monoclinic Sr₄CoN₃ (space group C2/m) by PET-OMat, harmonic, at constant volume, on a structure that the potential relaxed and DFT didn't => lattice specific heat Cv at 298 K (harmonic phonons, ML potential) 179.2 J/(mol K)
orthorhombic Ti₂NbAl by PBEsol+DMFT at 600 K with a fixed double counting => spectral weight on magnetic ions normalised to the total at the poorer edge of the DMFT energy gap, assigned 0 if there is no gap or a broad band sets it 0.00 %, electronic heat capacity coefficient by DMFT 8.08 mJ/(mol K²)
tetragonal Ba₂La₄Bi₃N₂ (space group I4/mmm) by r2SCAN+rVV10 => E_hull 81 meV/atom, E_coh per atom 4.82 eV per atom, DOS(EF) 0.29 per eV per atom, unrenormalized Sommerfeld coefficient γ0 7.6 mJ/(mol K²), mass density 7.04 g/cm3, formation energy with SOC -1.297 eV per atom
iron-cobalt-boron metallic glass (70 at.% Fe, 5 at.% Co and 25 at.% B) by DFT (r2SCAN) (remark: a learned potential made the glass) => phonon entropy at room temperature 2.86 k_B per atom, phonon zero-point energy 52.3 meV/atom
amorphous Ga/W-doped ZnO (12 cation % Ga and 10 cation % W) by r2SCAN+rVV10 (remark: a learned potential made the glass) => phonon entropy at room temperature 2.77 k_B per atom, phonon zero-point energy 61.9 meV/atom
tetragonal ZrV₂CuN (space group P4/mmm) by PBEsol+DMFT => linear specific heat coefficient γ 12.045 mJ/(mol K²)
RuPtAl2 (space group P4/mmm) by PBEsol+DMFT => linear specific heat coefficient γ 1.520 mJ/(mol K²)
triclinic Y₂TiMoCSi₂ (space group P1) by PBEsol+DMFT => linear specific heat coefficient γ 14.140 mJ/(mol K²)
CoPt (space group P4/nmm) by PBEsol+DMFT => linear specific heat coefficient γ 42.52 mJ/(mol K²)
tetragonal TiAuAl₂ (space group P4/mmm) by PBEsol+DMFT => linear specific heat coefficient γ 5.304 mJ/(mol K²)
tetragonal Mg₄MnPt₅ (space group P4/mmm) by DFT (r2SCAN) => E_hull 10 meV/atom, E_coh per atom 4.72 eV per atom, DOS(EF) 0.22 per eV per atom, unrenormalized Sommerfeld coefficient γ0 5.1 mJ/(mol K²), mass density 12.21 g/cm3, formation energy with SOC -0.835 eV per atom
tetragonal HfCo₄Zn₈ (space group I4/mmm) by DFT (r2SCAN) => E_hull 25 meV/atom, E_coh per atom 2.95 eV per atom, DOS(EF) 0.45 per eV per atom, unrenormalized Sommerfeld coefficient γ0 13.7 mJ/(mol K²), mass density 8.93 g/cm3, formation energy with SOC -0.100 eV per atom
tetragonal Sr₂YPt₄In₃ (space group P4̄m2) by DFT (r2SCAN) => E_hull 92 meV/atom, E_coh per atom 4.63 eV per atom, DOS(EF) 0.51 per eV per atom, unrenormalized Sommerfeld coefficient γ0 12.0 mJ/(mol K²), mass density 9.53 g/cm3, formation energy with SOC -0.835 eV per atom
MoPt2-type VPt₂ (space group Immm), (001) plane strained biaxially by +2% by PBEsol+DMFT => linear specific heat coefficient γ 6.834 mJ/(mol K²)
Sn3S4 (space group R-3m) by r2SCAN+rVV10 => E_hull 97 meV/atom, E_coh per atom 3.67 eV per atom, DOS(EF) 0.28 per eV per atom, unrenormalized Sommerfeld coefficient γ0 4.62 mJ/(mol K²), mass density 4.89 g/cm3, formation energy with SOC -0.417 eV per atom
infinite-layer SrCuO2 (space group P4/mmm) by DFT (r2SCAN) => heat capacity Cv at 50 K 13.2 J/(mol K), heat capacity Cv at 100 K 41.6 J/(mol K), heat capacity Cv at 200 K 73.2 J/(mol K), heat capacity Cv at 298 K 85.6 J/(mol K), heat capacity Cv at 600 K 96.0 J/(mol K), heat capacity Cv at 1000 K 98.4 J/(mol K)